monoclinic Fe3Pt4Ni2 (space group C2/m); SevenNet-0 (machine-learned potential); unit cell volume (Z = 2) 239.9 Å³; volume per atom 13.33 Å³
PtSbI (space group F-43m); r2SCAN+rVV10; unit cell volume (48 atoms) 1486 Å³
orthorhombic LaNiB (space group Pnma); DFT (r2SCAN); unit cell volume 205.4 Å³; number of atoms in the cell 12
In2VBr5 (space group Fmm2); r2SCAN+U+rVV10; unit cell volume (Z = 4) 1107 Å³
tetragonal Ta2Ir5Si (space group P4/mmm); DFT (r2SCAN); unit cell volume 117.8 Å³; number of atoms in the cell 8
orthorhombic distrontium copper trioxide (space group Immm); DFT (r2SCAN); unit cell volume 174.6 Å³; number of formula units Z 2
hexagonal Li2TaB4H2 (space group P6/mmm); DFT (r2SCAN); unit cell volume (Z = 1) 74.16 Å³; volume per atom 8.240 Å³
EuMn2Bi2 (space group P-3m1); DFT (r2SCAN) (remark: not the ground state); unit cell volume 149.7 Å³; number of formula units Z 1; volume per atom 29.95 Å³
monoclinic Pb2ZnMoO6 (space group Cm); r2SCAN+rVV10; unit cell volume 265.4 Å³; number of formula units Z 2; volume per atom 13.27 Å³
monoclinic Li4Cd2SiGeO8 (space group C2); MACE-MPA-0+D3(BJ) (machine-learned potential); unit cell volume 389.7 Å³; number of atoms in the cell 32
monoclinic HfNb2MoC4 (space group C2/m); DFT (r2SCAN); unit cell volume 180.5 Å³; number of atoms in the cell 16; volume per atom 11.28 Å³
orthorhombic Cu2CdSnSe2Te2 (space group Fmm2); DFT-LDA; unit cell volume (32 atoms) 837.6 Å³; volume per atom 26.17 Å³
hexagonal ErRh3B2 (space group P6/mmm); DFT (PBE); unit cell volume 78.90 Å³; number of formula units Z 1; volume per atom 13.15 Å³
triclinic Rb2LuGaBrCl5 (space group P1); DFT (PBEsol); unit cell volume 310.9 Å³; number of atoms in the cell 10
zinc-blende gallium(III) nitride; DFT-LDA; unit cell volume (Z = 4) 92.04 Å³
cubic Sr6SnGeNF (space group F-43m); PBEsol+D3(BJ); unit cell volume 1028 Å³; number of formula units Z 4; volume per atom 25.70 Å³
monoclinic C11H17Cl3O4 (space group P21); r2SCAN+rVV10; unit cell volume 672.0 Å³; number of atoms in the cell 70
GaSc3AlN5 (space group Cm); DFT (r2SCAN); unit cell volume (20 atoms) 209.9 Å³
monoclinic Tl6I5F (space group C2/m); r2SCAN+rVV10; unit cell volume 879.1 Å³; number of atoms in the cell 24
orthorhombic Pt2GeSi (space group Pmn21); DFT (PBE); unit cell volume 128.9 Å³; number of formula units Z 2
rhombohedral HfGeTe3 (space group R-3); r2SCAN+rVV10; unit cell volume (hexagonal axes) 914.1 Å³; number of atoms in the cell 30
orthorhombic Sn2SSe (space group Pmn21); rev-vdW-DF2; unit cell volume 207.9 Å³; number of formula units Z 2
tetragonal Ag5PbF8 (space group I-4); DFT (r2SCAN); unit cell volume 390.0 Å³; number of atoms in the cell 28
AuGeBi (space group P3m1); optB86b-vdW; unit cell volume 71.43 Å³; number of formula units Z 1